| crystal | symmetry | system | functional | remark | result |
|---|---|---|---|---|---|
| thallium cobalt trichloride (TlCoCl3) | P63/mmc | (10-10) in-plane biaxial strain of -1.6% | DFT-HSE06 | doubtful | calculated bandgap energy 3.04 eV |
| MnPtO4 | P2/c | - | r2SCAN+U | - | modulus of rigidity 120 GPa; modulus of elasticity 309 GPa |
| CdGa2O4 | P-42m | - | SevenNet-0 (machine-learned potential) | - | K_0 87 GPa |
| Co4 Rh1 Ti5(110) slab | P4/mmm | film thickness 8.3 Å | DFT-r2SCAN | doubtful | calculated bandgap energy 0.00 eV |